{"compound": "TaZn3", "space_group": "Pm-3m", "system": "(111) surface", "method": "GGA-PBEsol", "vacuum work function [eV]": 4.39}
{"compound": "zirconium dihydride (101) (I4/mmm)/ruthenium diphosphide (010) (Pnnm) stack", "method": "r2SCAN+rVV10 with HSE06 band edges", "remark": "this method failed a lab check: a barrier's change between two metals on one substrate", "Ec − EF at the interface [eV]": -0.06, "EF − Ev at the interface [eV]": 1.10}
{"compound": "PbxCa1−xS (x = 0.491)", "space_group": "Fm-3m", "system": "random alloy", "method": "r2SCAN+rVV10", "enthalpy of formation [eV atom⁻¹]": -1.58}
{"compound": "ZrRhGe", "space_group": "P-62m", "method": "r²SCAN", "mean imaginary dielectric constant ε₂ due to interband transitions at wavelengths of 800 to 2500 nm": 27}
{"compound": "Fe9Se8", "space_group": "P4mm", "method": "r²SCAN", "shortest Fe–Se distance [Å]": 2.44, "minimum Fe–Fe interatomic distance [Å]": 2.48}
{"compound": "C10H14Cl2N10O", "space_group": "P2/c", "method": "r2SCAN+rVV10", "nitrogen 2p occupation number per atom": 3.7, "occupied N 2p band center relative to the valence band maximum [eV]": -5.06, "chlorine 3p occupation number per atom": 5.7, "occupied Cl 3p band center relative to the valence band maximum [eV]": -0.87}
{"compound": "SrCaZrPbO6", "space_group": "R3", "system": "ε = +1.6% along [1-100], all other strain components zero", "method": "r²SCAN", "static dielectric constant κ": 22.9}
{"compound": "TaAsO4", "space_group": "P-1", "method": "r2SCAN shifted to the HSE06 gap", "RI (long-wavelength limit)": 2.10, "electronic contribution to the dielectric constant": 4.41, "optical constant n at 589 nm": 2.16, "Δn(λ → ∞)": 0.112, "refractive-index anisotropy at 589 nm": 0.131, "Abbe's number": 24}